First-principles data

Ca3Ag2InAl6 (R-3m) was studied in r²SCAN, where its volume of the conventional unit cell (hexagonal axes) equals 749.5 Å³ and its number of atoms in the cell equals 36.